Computed values

## HgAsP in I2₁2₁2₁
r²SCAN+rVV10 results
ρ_calc: 7.18 g/cm^3
formation energy ΔEcp relative to the most competing phases: 51 meV/atom
cohesive energy: 2.40 eV atom⁻¹
N(EF): 0.08 per eV per atom

## Co₄Y₂Ba₆O₁₅ in P2/c
r²SCAN+U results
energy above hull (E_hull): 0.0 meV/atom
ρ_calc: 5.62 g/cm^3

## P63/mmc Hf(0001) on R-3c LaAlO3(0001)
r²SCAN+rVV10 results
remark: this method failed a lab check: work of separation
work of separation W_sep: 2.23 J m-2

## orthorhombic MoO₃(100) on a cubic KMgH₃(110) substrate
r²SCAN+rVV10 with HSE06 band edges results
VBM of MoO₃ relative to KMgH₃: 0.162 eV
CBM of MoO₃ relative to KMgH₃: -0.251 eV